{"formula": "rock-salt InP", "sg": "Fm3̄m", "xc": "DFT (r2SCAN)", "unit cell volume [Å³]": 165.5, "number of atoms in the cell": 8}
{"formula": "V6Ir6Be2Ge5", "sg": "P3m1", "xc": "DFT (r2SCAN)", "cell volume (19 atoms) [Å³]": 288.6}
{"formula": "BaSbTe₂F", "sg": "P4/nmm", "xc": "vdW-DF3-opt2", "cell volume V [Å³]": 304.1, "number of formula units Z": 2}
{"formula": "PtPdNiSi", "sg": "Pmc21", "xc": "PET-OMat-S (machine-learned potential)", "unit cell volume [Å³]": 112.0, "number of formula units Z": 2}